Simulation summary

With DFT-PBEsol, we obtain for AgNa5Te3 [I-4m2] a theoretical density of 3.77 g/cc. With DFT-PBEsol, we obtain for TiKSe2 [R-3m] a theoretical density of 4.43 g/cc and a D(EF) of 0.47 per eV per atom. Calculations on SrSi(PO4)2 [P-3] with DFT-r2SCAN yield a theoretical density of 3.72 g/cc, a decomposition energy (negative if stable) of 14 meV per atom and a cohesive energy of 5.80 eV/atom. Calculations on Ba2Ni2Ga3Si [Cm] with DFT-r2SCAN yield a theoretical density of 6.08 g/cc, a decomposition energy (negative if stable) of 42 meV per atom, a cohesive energy of 3.81 eV/atom and a D(EF) of 0.50 per eV per atom. Calculations on Rb2Mo2OBr6 [I4/mmm] with r²SCAN+U+rVV10 yield a theoretical density of 4.12 g/cc. Calculations on MnLiS2 [I4_1/amd] with r²SCAN+rVV10 yield a theoretical density of 3.29 g/cc, a decomposition energy (negative if stable) of 7 meV per atom, a cohesive energy of 3.98 eV/atom and a D(EF) of 0.15 per eV per atom. Calculations on GdLiCl4 [I4_1/a] with r²SCAN+rVV10 yield a theoretical density of 3.75 g/cc, a decomposition energy (negative if stable) of 10 meV per atom and a cohesive energy of 4.35 eV/atom. Calculations on ordered Mg0.25Cd0.75Se [I-42m] with r²SCAN+rVV10 yield a theoretical density of 5.06 g/cc, a decomposition energy (negative if stable) of 7 meV per atom and a cohesive energy of 2.98 eV/atom. With DFT-r2SCAN, we obtain for VBaNa2O4F [I4/mcm] a theoretical density of 4.10 g/cc, a decomposition energy (negative if stable) of 17 meV per atom and a cohesive energy of 5.19 eV/atom. Calculations on NaSmNiO4 [I4mm] with DFT-r2SCAN yield a theoretical density of 6.20 g/cc, a decomposition energy (negative if stable) of 70 meV per atom and a D(EF) of 0.11 per eV per atom. With DFT-r2SCAN, we obtain for RbSb(CO3)F2 [P1] a theoretical density of 3.47 g/cc, a decomposition energy (negative if stable) of 0 meV per atom and a cohesive energy of 4.65 eV/atom. With DFT-r2SCAN, we obtain for Na2AuSb [Cmcm] a theoretical density of 5.89 g/cc, a decomposition energy (negative if stable) of -67 meV per atom and a cohesive energy of 2.58 eV/atom. Calculations on ReLuSrH6 [F-43m] with DFT-r2SCAN yield a theoretical density of 7.86 g/cc, a decomposition energy (negative if stable) of -3 meV per atom and a cohesive energy of 3.63 eV/atom. With DFT-PBE, we obtain for magnesiochromite (magnesium chromite) a theoretical density of 4.33 g/cc, a decomposition energy (negative if stable) of -43 meV per atom and a cohesive energy of 5.40 eV/atom. Experiment gives MgCr2O4 (Fd-3m) a density of 4.415 g/cm³ (cubic spinel, specific gravity). Calculations on MoSi2N4 [P6_3/mmc] with DFT-r2SCAN yield a theoretical density of 4.73 g/cc, a decomposition energy (negative if stable) of -58 meV per atom and a cohesive energy of 5.97 eV/atom. With r²SCAN+U, we obtain for TiCrF6 [Imma] a theoretical density of 2.57 g/cc and a decomposition energy (negative if stable) of 22 meV per atom.